First-principles data

formula, symmetry, theory, directionally averaged coefficient of linear thermal expansion αL at 300 K from r2SCAN+U [ppm/°C], mean linear thermal expansion coefficient from 300 to 1000 K calculated with r2SCAN+U [ppm/°C], "Grüneisen γ (r²SCAN+U, 300 K)", αK_T at 300 K from r²SCAN+U [MPa/K]
Y4Cr2NbSbO14, P222_1, "r²SCAN+U, quasi-harmonic to first order", 8.1, 9.4, 1.69, 4.41